formula	space group	theory	450 nm reflectance [%]	550 nm reflectance [%]	633 nm reflectance [%]	650 nm reflectance [%]
GdSnGe	Cmcm, orthorhombic	r²SCAN	47	49	54	54